DFT results

At the r2SCAN level, FeNi2Cu intermetallic [Pmmm] shows a CIELAB lightness L* of 83, a CIE 1976 a* coordinate of -2, a b* value of 0.00 and a chroma C* of 2. At the r2SCAN level, LaPt2In intermetallic [Amm2] shows a n(In 5s) per atom summed over filled states of 1.2, an indium 5s band centre (filled states only, Fermi level at zero) of -6.03 eV, a n(In 5p) per atom summed over filled states of 2.0 and an indium 5p band centre (filled states only, Fermi level at zero) of -3.17 eV. According to HSE06, Bi4Mg2CaSrCs4 [I-42m] has a D_calc of 4.931 g/cm³, a mean nearest-neighbour distance of 3.449 Å, a lattice parameter a of 7.541 Å, a unit-cell edge length c of 18.28 Å, an average nearest-neighbor distance around Sr (CN = 4) of 3.243 Å and an average nearest-neighbor distance around Ca (CN = 4) of 3.144 Å. According to r²SCAN+rVV10, a film of BiTaO4(010) on MoSe2(0001) has a work of separation per unit area of 0.266 J m-2, a minimum distance across the interface d_min of 3.48 Å and an interface dipole (ID) of -0.0719 eV. At the r2SCAN level, InSc2B2N5 [R3m] (under 1.5 GPa) shows a D_calc of 4.231 g/cm³, a mean nearest-neighbour distance of 1.938 Å and a ⟨d⟩ from the B site to its 6 NNs of 2.241 Å. At the r2SCAN level, ScCu3 [Pmmn] shows a worst-axis ρ0λ of 19.1 ×10⁻¹⁶ Ω m². At the r2SCAN level, Rh2Zn5Ga intermetallic [Pbam] shows an EFG Vzz (Rh) of 2.14 ×10²¹ V/m², an EFG asymmetry parameter η at the Rh site of 0.57, an EFG Vzz (Ga) of 8.94 ×10²¹ V/m², an EFG asymmetry parameter η at the Ga site of 0.70, a modulus of the gallium nuclear quadrupole coupling e²Qq/h of 37.0 MHz and a highest pure quadrupole resonance frequency of gallium of 19.9 MHz. According to r2SCAN, MgIn5Ga intermetallic [P4/mmm] has an EFG Vzz (Mg) of 0.14 ×10²¹ V/m², an EFG asymmetry parameter η at the Mg site of 0.00, a modulus of the magnesium nuclear quadrupole coupling e²Qq/h of 0.678 MHz, a highest pure quadrupole resonance frequency of magnesium of 0.204 MHz, an EFG Vzz (Ga) of 0.91 ×10²¹ V/m² and an EFG asymmetry parameter η at the Ga site of 0.00. According to r2SCAN, Zr2Ni2Si3 (zirconium nickel silicide) [Cmcm] has an interband contribution to ε2 at 3 eV of 14 and an interband contribution to ε2 at 5 eV of 12. According to r²SCAN+rVV10, RbYNiS3 (rubidium yttrium nickel sulfide) [P21/m] has a heat of formation of -1.5 eV per atom. At the r²SCAN+U shifted to the HSE06 gap level, VF3 (vanadium trifluoride) [P21/c] shows a long-wavelength refractive index of 1.62, an electronic dielectric constant of 2.63, a real refractive index (589 nm) of 1.68, a static electronic birefringence of 0.022, a birefringence at 589 nm of 0.025 and a νd of 11. Measurements on VF3 (R-3c) find a refractive index of 1.544 (at 589 nm, along c). At the r2SCAN level, delafossite copper indium oxide [R-3m] ([11-20]–[1-100] shear strain: +1.2%) shows a theoretical Eg of 0.7 eV. At the HSE06 level, CdSiAs2(110) on ZnGeAs2(110) (remark: not checked against measurements) shows a VBO (CdSiAs2 − ZnGeAs2) of -0.27 eV and a CBO (CdSiAs2 − ZnGeAs2) of 0.15 eV. According to r²SCAN+rVV10, Ba3O2Br2 [C2/m] has an EFG Vzz (O) of -1.54 ×10²¹ V/m², an EFG asymmetry parameter η at the O site of 0.10, a modulus of the oxygen nuclear quadrupole coupling e²Qq/h of 0.953 MHz, a highest pure quadrupole resonance frequency of oxygen of 0.285 MHz, an EFG Vzz (Br) of 1.44 ×10²¹ V/m² and an EFG asymmetry parameter η at the Br site of 0.95. At the Boltzmann equation in PET-OMat, on a structure that the potential relaxed and DFT didn't level, Mg3TeO6 (magnesium orthotellurate) [R-3] (temperature: 300, grain: 20) shows a wave-like tunneling fraction of κL at 300 K from the Boltzmann transport equation with a machine learning potential of 9.95 %, a proportion of heat-carrying phonon scattering due to 4-phonon interactions at 300 K (Peierls-Boltzmann equation, machine-learning force field) of 6.4 %, a thermal-conductivity-weighted median phonon mean free path at 300 K from the BTE with a machine-learning interatomic potential of 31.3 nm, a κL along a at 300 K (MLIP, BTE) of 6.22 W m-1 K-1, a lattice contribution to the thermal conductivity along b at 300 K (Boltzmann transport, ML interatomic potential) of 6.22 W m-1 K-1 and a lattice thermal conductivity along [001] at 300 K obtained by solving the BTE with MLIP force constants of 6.23 W m-1 K-1. According to r²SCAN+rVV10, Cu(001) deposited on B-terminated rhombohedral MoB2-structured MoB2(0001) has an interface separation energy of 3.40 J m-2, a work of adhesion (lesser of the work of separation and twice the metal surface energy) of 3.40 J m-2, a Young contact angle θY of 47 degrees and an interlayer distance at the interface of 1.91 Å. At the r2SCAN level, ScTi2Rh3 intermetallic [P4/mmm] shows an EFG Vzz (Sc) of -2.46 ×10²¹ V/m², an EFG asymmetry parameter η at the Sc site of 0.00, a modulus of the scandium nuclear quadrupole coupling e²Qq/h of 13.1 MHz, a highest pure quadrupole resonance frequency of scandium of 2.81 MHz, an EFG Vzz (Ti) of 0.13 ×10²¹ V/m² and an EFG asymmetry parameter η at the Ti site of 0.00. According to r²SCAN+rVV10, C14H14BrNO3 [P-1] has an average volume per atom of 10 Å^3/atom. At the HSE06 level, arsenic incorporated on the aluminum site (As_{Al}) in glassy O0.625Al0.25Si0.125 (remark: this method failed its lab check; a learned potential made the glass; HSE06 spreads holes too much in silica) shows a site-to-site spread (1σ) of the (+2/+1) transition level above the valence band maximum of 0.54 eV, a site-to-site spread (1σ) of the (+1/0) transition level above the valence band maximum of 0.67 eV, a site-to-site spread (1σ) of the (0/-1) transition level above the valence band maximum of 0.40 eV and a site-to-site spread (1σ) of the (+2/0) transition level above the valence band maximum of 0.55 eV. According to r²SCAN+rVV10, NaCl-type caesium hydride has a constant-volume specific heat (Cv, 298 K) of 0.293 J/(g K). According to r2SCAN, Hf2PSe2 [R-3m] has a root-mean-square Fermi velocity of 0.71 ×10⁶ m/s, an ω_log of 13 meV, an α²F(ω)/ω-weighted RMS phonon energy of 18 meV, an electron-phonon coupling constant λ times mean square phonon energy of 150 meV², a λ-weighted median phonon energy of 10 meV and a ħω_max of 46 meV. At the r2SCAN level, Ca2Ni4SnSb3 (calcium nickel tin antimonide) [P-4m2] shows an interband contribution to ε2 at 3 eV of 8.7 and an interband contribution to ε2 at 5 eV of 7.1. According to r2SCAN, Cu5O12As2 [P-1] has an electron band mass of 3.40 m_e. At the r²SCAN with HSE06 band edges level, aluminum incorporated on the silicon sublattice (Al_{Si}) in Zn2GeSiN4 [P21] (at the chemical potentials of the host's decomposition phases) (remark: further charges may be stable) shows a defect formation energy with EF halfway between the VBM and CBM of 0.90 eV. At the r2SCAN level, Cr3RhAs4 (chromium rhodium arsenide) [P2/m] shows an elastic tensor component C44 of 42.2 GPa, an elastic tensor component C55 of 88.3 GPa, an elastic tensor component C66 of 87.1 GPa, an elastic tensor component C15 of 0.1 GPa, an elastic tensor component C25 of -4.1 GPa and an elastic tensor component C35 of 5.3 GPa. According to r²SCAN+rVV10, GaIn3Se2S2 [Cm] (under 1.5 GPa) has a theoretical Eg of 1.4 eV. According to r2SCAN, CaYCuSe3 [Cmcm] has an electron band mass of 0.71 m_e. At the r2SCAN level, Sr3LuRhO6 (strontium lutetium rhodium oxide) [R-3c] shows an average QTAIM charge of Sr of 1.58 e, an average QTAIM charge of Lu of 2.07 e, an average QTAIM charge of Rh of 1.18 e and an average QTAIM charge of O of -1.33 e. According to r²SCAN with spin–orbit coupling, CaBiCuS3 (calcium bismuth copper sulfide) [P21/m] (remark: The undoped crystal's own electrons and holes change the coefficient by 10 μV/K or more up to 10¹⁹ per cm³ at 600 K and up to 10²⁰ at 900 K, and the second set's often at heavier doping and lower temperature too. Those values, of which some even have their sign reversed, hang on the gap, and on giving electrons and holes the same relaxation time. r2SCAN usually makes a gap too narrow. HSE06 gives these bands a gap of 1.22 eV) has a ni at 300 K of 1.3e+15 per cm³, a ni at 600 K of 8.9e+17 per cm³ and a ni at 900 K of 9.9e+18 per cm³. At the r²SCAN+rVV10 with HSE06 band edges level, fluorine incorporated on the oxygen sublattice (F_{O}) in C19H20O [Cmc21] shows a zero-phonon line for electron capture in charge state +1 of 3.50 eV, an E_rel (e⁻ capture at q = +1) of 0.43 eV, a ⟨ħω⟩ (e⁻ capture, initial q = +1) of 83 meV, an emission peak energy for radiative electron capture in charge state +1 of 3.07 eV and a PL band width W(300 K) for electron capture by the +1 state of 0.46 eV. At the r²SCAN+rVV10 level, Pnma SrRuO3(100) on P42/mnm SnO2(100) shows a minimum distance across the interface d_min of 1.91 Å and an interface dipole (ID) of -1.86 eV. According to r2SCAN, NaTlO2 (sodium thallium oxide) [R-3m] has an rms displacement of Na along c at 298 K of 0.100 Å, a Na RMS displacement ⊥ c at 298 K of 0.113 Å, an rms displacement of Tl along c at 298 K of 0.090 Å, a Tl RMS displacement ⊥ c at 298 K of 0.067 Å, an rms displacement of O along c at 298 K of 0.090 Å and an O RMS displacement ⊥ c at 298 K of 0.089 Å.